- tetragonal Al4 Eu1 Ir1 Si2 (space group #123): r²SCAN real part of the dielectric constant at a wavelength of 633 nm 4.2, dielectric loss factor ε″ at 633 nm wavelength 19